DFT results

At the DFT (PBE) level, InBN2 [P3m1] shows a unit-cell volume (Z = 1) of 43.46 Å³ and a volume per atom of 10.87 Å³.
At the r2SCAN meta-GGA level, Sc2Ti2N4H [Fd-3m] shows a unit-cell volume of 682.6 Å³ and a number of formula units Z of 8.
According to rVV10, TiSTe [P3m1] has a unit-cell volume (Z = 4) of 285.3 Å³ and a volume per atom of 23.77 Å³.
According to DFT (PBE), Cd3ZnSe2Te2 [P3m1] has a unit-cell volume of 248.4 Å³ and a number of formula units Z of 1.
According to DFT (PBE), zircon-type ScPO4 has a unit-cell volume (24 atoms) of 259.3 Å³ and a volume per atom of 10.81 Å³.
At the r2SCAN meta-GGA level, wurtzite CdTe shows a unit-cell volume (4 atoms) of 141.1 Å³.
According to r2SCAN+rVV10, RuIr2O7 [P21212] has a unit-cell volume (80 atoms) of 835.2 Å³.
According to WC, Y2GaSb4 [P-4m2] has a unit-cell volume of 182.9 Å³ and a number of atoms in the cell of 7.
According to PET-OMAD-S (machine-learned potential), rock-salt LaS has a unit-cell volume (8 atoms) of 197.6 Å³.
According to r2SCAN+rVV10, RbNaHg4 [P6/mmm] has a unit-cell volume of 173.6 Å³ and a number of formula units Z of 1.
At the DFT (PBE) level, Ru3VO6 [R3] (remark: doubtful) shows a unit-cell volume (hexagonal axes, Z = 3) of 313.0 Å³ and a volume per atom of 10.43 Å³.
At the DFT (PBEsol) level, LiSbS [P21/m] shows a unit-cell volume (6 atoms) of 135.7 Å³.